Computed values

Pbam Ru5Si3(100) on Pm-3m LiTl(111) by r²SCAN+rVV10 -> interface separation energy 2.52 J m⁻², minimum distance across the interface d_min 2.60 Å, work function difference (film minus the substrate) 0.796 eV
alpha-Al2O3 (space group R-3c) by an optimally tuned hybrid (PBE-based) -> calculated optimally tuned hybrid-functional separation between the lowest direct gap and the fundamental gap 0.00 eV, optimally tuned short-range exact-exchange fraction 35.5 %, ⟨r²⟩ − ⟨r⟩² of the Wannier function used for tuning 0.83 Å²